DFT results

- Nd3FeGaS7 (P6_3, #173): r²SCAN shifted to the HSE06 gap static index of refraction (electronic only) 2.41, clamped-ion dielectric permittivity ε(∞) 5.79, n(589 nm) 2.50, long-wavelength birefringence 0.031, optical birefringence at 589 nm 0.047, lowest photon energy with direct absorption coefficient α_dir ≥ 1 μm⁻¹ 3.41 eV
- ordered Sc0.5Ga0.5N (Pna2_1, #33): r²SCAN ρ 4.64 g/cm3, energy relative to competing phases 188 meV per atom, energy of cohesion 5.34 eV per atom